crystal & symmetry & system & method & remark & result \\
\hline
Fe$_{6}$IrGa & R-3m, #166 & - & r2SCAN & - & unsigned on-site spin magnetic moment (Ir, w/ SOC) 0.91 μ_B; net spin moment with SOC 17.43 μB per formula unit \\
La3CdAlS7 & P63 & - & r2SCAN & - & Miller coefficient 0.005 pm/V \\
4H-SiC covered by Al$_{0.8}$La$_{0.2}$O$_{1.5}$ & - & - & r2SCAN with hybrid band edges & a learned potential made the glass & valence band discontinuity (barrier for holes) 2.513 eV \\
P63/mmc Nb2GaC(10-10) on F-43m CdTe(110) & - & - & r2SCAN+rVV10 & - & shortest nearest-neighbor distance across the interface 2.60 angstrom; dipole potential step across the interface -0.10 eV \\
Rb$_{2}$K$_{2}$HgP$_{2}$ & R-3m, #166 & - & PET-OMat-S (machine-learned potential) & - & B$_{0}$ 15 GPa \\
Mo$_{4}$AgCuAl$_{10}$ & Pmmm, #47 & neutral O at an interstitial site ($\mathrm{O_{i}}$), 32-atom cell & r2SCAN & - & DOS near E$_{F}$ (about ±0.4 eV) 0.162 states/eV per atom \\
LaIrSb & P-62m, #189 & - & r2SCAN & - & Bader volume averaged over La sites 20.6 Å^3; Bader volume averaged over Ir sites 24.9 Å^3; Bader volume averaged over Sb sites 24.1 Å^3 \\
Ba$_{2}$MnHfSe$_{5}$ & Cmc2$_{1}$, #36 & at 600 K & r2SCAN+rVV10 & - & intragrain lattice thermal conductivity along a for a grain size of 100 nm 0.95 W/(m·K); phonon thermal conductivity in the b direction inside one 100 nm grain 0.40 W/(m·K); grain-interior phonon thermal conductivity parallel to c at 100 nm grain size 0.44 W/(m·K) \\
amorphous Sb33Ge30S37 & - & - & r2SCAN+rVV10 & a learned potential made the glass & harmonic lattice specific heat C$_{V}$ at 100 K 0.217 J/(g K); harmonic lattice specific heat C$_{V}$ at 150 K 0.266 J/(g K); harmonic lattice specific heat C$_{V}$ at 200 K 0.292 J/(g K); harmonic lattice specific heat C$_{V}$ at 250 K 0.306 J/(g K); harmonic lattice specific heat C$_{V}$ at 300 K 0.315 J/(g K); harmonic lattice specific heat C$_{V}$ at 400 K 0.324 J/(g K) \\
Sc$_{4}$FeTe & C2/c, #15 & - & r2SCAN & - & mass density 4.57 g/cm^3 \\
C$_{12}$H$_{18}$O$_{2}$S & C2, #5 & - & r2SCAN+rVV10 & - & distance to the convex hull 137 meV/atom; E$_{coh}$ 4.54 eV per atom; mass density 1.28 g/cm^3 \\
SiC$_{2}$N$_{4}$(100)/TeO$_{2}$(101) interface & - & - & r2SCAN+rVV10 & - & shortest nearest-neighbor distance across the interface 1.63 angstrom \\
B20 FeGe & P2$_{1}$3, #198 & - & r2SCAN & - & phonon free energy at 50 K 33 meV/atom; phonon free energy at 100 K 30 meV/atom; phonon free energy at 200 K 14 meV/atom; phonon free energy at 298 K -13 meV/atom; phonon free energy at 600 K -139 meV/atom; phonon free energy at 1000 K -365 meV/atom \\
KRa$_{4}$F$_{10}$ & I4/m, #87 & - & r2SCAN & - & total DOS at the Fermi energy calculated with SOC 1.00 per eV per atom \\
Ag2RuO4 & C2/m & - & r2SCAN & - & Bader volume averaged over Ag sites 16.6 Å^3; Bader volume averaged over Ru sites 9.9 Å^3; Bader volume averaged over O sites 11.3 Å^3 \\
LiTi$_{20}$TaC$_{12}$O$_{11}$ & P31m, #157 & - & PBEsol & - & average volume per atom 10.5 Å³/atom \\
RbLaPuCl$_{6}$ & P-31c, #163 & - & r2SCAN+U & - & μ_La 0.06 μ_B; μ_Pu 5.43 μ_B \\
AlCr$_{2}$Te$_{4}$ & Fd-3m, #227 & - & r2SCAN+rVV10 & - & μ_Al 0.07 μ_B; μ_Cr 3.45 μ_B; μ_Te -0.11 μ_B \\
La$_{2}$GeO$_{2}$S$_{3}$ & Pnma, #62 & - & r2SCAN & - & distance to the convex hull 0.0 meV/atom; E$_{coh}$ 5.67 eV per atom; mass density 5.03 g/cm^3 \\
Y$_{3}$ONS$_{2}$ & C2/m, #12 & at 600 K & r2SCAN & - & lattice heat conductivity 3.7 W/(m·K); monoisotopic lattice thermal conductivity 3.7 W/(m·K); lattice contribution to the thermal conductivity with 100 nm grains 2.8 W/(m·K); thermal diffusivity α (lattice only) 1.8 mm²/s; constant-volume volumetric heat capacity ρc_v 2.04 MJ/(m³ K); anharmonic linewidth/frequency (heat-capacity-weighted, %) 2.6 \\
V$_{4}$Nb$_{4}$Mo & I4/mmm, #139 & - & PET-OMat-S (machine-learned potential) & - & average volume per atom 15.9 Å³/atom \\
NdOF & P4/nmm, #129 & - & r2SCAN & - & maximum local spin moment 2.900 μ_B \\
YCu6Al5 & Fddd & - & r2SCAN & - & L* (CIELAB colour) 81; a* value 0.00; CIE 1976 b* coordinate 1; CIELAB chroma 1 \\
La$_{2}$RhGa$_{4}$Sn$_{2}$ & I4/mmm, #139 & - & r2SCAN & - & reflectance trough wavelength 540 nm; reflectivity at the bottom of the spectral dip 52 % \\